Simulation summary

hexagonal SrPd3In3 (P63/m) by DFT-r2SCAN → states at the Fermi level 0.26 per eV per atom
rhombohedral Ca2LaZn2Ga2 (R-3m) by DFT-r2SCAN → states at the Fermi level 0.48 per eV per atom
monoclinic TiV4Fe (C2/m) by DFT-r2SCAN → states at the Fermi level 0.76 per eV per atom
K4Ce3HfS8 (R-3m) by r²SCAN+rVV10 → states at the Fermi level 0.43 per eV per atom
orthorhombic La2Mn3Ge5 (Ibam) by DFT-r2SCAN → states at the Fermi level 0.45 per eV per atom
rhombohedral LaYPS (R3m) by DFT-r2SCAN → states at the Fermi level 0.34 per eV per atom
CaCrRhP2 (I-4m2) by DFT-r2SCAN → states at the Fermi level 0.40 per eV per atom
monoclinic LaCe3Pr2N6 (C2/m) by DFT-r2SCAN → states at the Fermi level 0.53 per eV per atom
hexagonal Y6SnSb2 (P-62m) by r²SCAN+rVV10 → states at the Fermi level 0.70 per eV per atom
Ba4SrSn3O12 (Im-3m) by DFT-r2SCAN → states at the Fermi level 0.53 per eV per atom
tetragonal MgTi2Co2 (P4/mbm) by DFT-r2SCAN → states at the Fermi level 0.60 per eV per atom
C26H18Mn4N20O10 (P-1) by r²SCAN+rVV10 → states at the Fermi level 0.12 per eV per atom
cubic Ca3Ni4Cu4 (I-43m) by DFT-r2SCAN → states at the Fermi level 0.18 per eV per atom
monoclinic Mg6Pt5Ag (P2/m) by DFT-r2SCAN → states at the Fermi level 0.22 per eV per atom
CoZn2 (Cmcm) by DFT-r2SCAN → states at the Fermi level 0.24 per eV per atom
tetragonal VRh3In2 (P4/mmm) by DFT-r2SCAN → states at the Fermi level 0.50 per eV per atom
cubic La21Fe8Sn7C12 (Fm-3m) by DFT-r2SCAN → states at the Fermi level 0.36 per eV per atom
Sr2Ag4Zn5 (Fmmm) by DFT-r2SCAN → states at the Fermi level 0.49 per eV per atom
hexagonal Y10Ga3Te3 (P-62m) by DFT-r2SCAN → states at the Fermi level 0.59 per eV per atom
hexagonal HfNiPdAl (P63mc) by DFT-r2SCAN → states at the Fermi level 0.59 per eV per atom
hexagonal CeCuSn (P63mc) by DFT-r2SCAN → states at the Fermi level 0.046 per eV per atom
Ba2SrInO (P4/mmm) by r²SCAN+rVV10 → states at the Fermi level 0.36 per eV per atom
rhombohedral Sc4Ag3In (R-3m) by DFT-r2SCAN → states at the Fermi level 0.76 per eV per atom
orthorhombic Ti6CrRu5 (Immm) by DFT-r2SCAN → states at the Fermi level 0.56 per eV per atom